When Cu<sub>2</sub>SnTeSe<sub>2</sub> in Cmc2<sub>1</sub> is calculated with HSE06+D3, the net moment is 0.00 μB/formula unit.

When cubic niobium mononitride is calculated with r2SCAN meta-GGA, the total spin moment is 0.00 μB per formula unit.

When K<sub>7</sub>Li<sub>4</sub>Ca<sub>4</sub>Ag<sub>4</sub> in I4/mmm is calculated with r2SCAN meta-GGA, the total magnetic moment is 0.00 μB per formula unit.

We ran r2SCAN meta-GGA on MnPt<sub>6</sub>In in P4/mmm and found that its net magnetic moment is 4.69 μB per formula unit.

When antiperovskite Mn<sub>3</sub>GaC in Pm-3m is calculated with r2SCAN meta-GGA (remark: other calculations of this phase find no net moment), the magnetic moment is 9.71 μB/formula unit.

When KMn<sub>4</sub>As<sub>3</sub> in P4/mmm is calculated with r2SCAN+rVV10, the net magnetic moment is 0.00 μB per formula unit.

When Cu<sub>2</sub>CdP<sub>8</sub> in P-1 is calculated with r2SCAN+rVV10, the net magnetic moment is 0.00 μB per formula unit.

When BaRuO<sub>4</sub> in Pnma is calculated with DFT (PBEsol), the magnetic moment is 0.00 μB/formula unit.